1. ScWN3 [R3c]: the RPA on a reaction (on r2SCAN's orbitals, with some energies from r2SCAN) (remark: with the correction of another form of a product) energy given off on taking up O2 by the RPA 8.06 eV per molecule